baddeleyite (zirconia), N_O–V_O / hybrid DFT (HSE06) / transition level above valence band (+4/+1): 1.45 eV / transition level below conduction band (+4/+1): 3.76 eV / transition level above valence band (+1/0): 3.98 eV / transition level below conduction band (+1/0): 1.23 eV / transition level above valence band (0/-1): 4.36 eV / transition level below conduction band (0/-1): 0.85 eV
thallium formate in Pnna, point defect V_Tl / hybrid DFT (HSE06) / transition level above valence band (+1/-1): 1.90 eV / transition level below conduction band (+1/-1): 2.51 eV
4H-silicon carbide in P63mc, vanadium atom occupying a C lattice site, at (0, 0, 0.19), Wyckoff 2a / hybrid DFT (HSE06) / transition level above valence band (+2/+1): 1.23 eV / transition level below conduction band (+2/+1): 1.91 eV / transition level above valence band (+1/0): 1.82 eV / transition level below conduction band (+1/0): 1.32 eV [measured: SiC (4H, P63mc): defect level above the valence band = 1.4 eV (for V, donor), defect level below the conduction band = 1.42 eV (for V, donor, V5+/V4+, Hall effect)]
KNdS2 in R-3m, K on Nd's site / DD-RSH-CAM (remark: 4f levels left out) / transition level above valence band (0/-2): 1.15 eV / transition level below conduction band (0/-2): 2.71 eV